DFT results

We ran r²SCAN on Sr2Cu3O5 in Cmmm and found that its coefficient of thermal expansion (CTE) in the a direction at room temperature is 9.5 ppm/K, its b-axis CTE at room temperature is 4.3 ppm/K and its αc(300 K) is 21.0 ppm/K.
We ran r²SCAN on TaFeB in P-62m and found that its coefficient of thermal expansion (CTE) in the a direction at room temperature is 5.9 ppm/K, its b-axis CTE at room temperature is 5.9 ppm/K and its αc(300 K) is 5.9 ppm/K.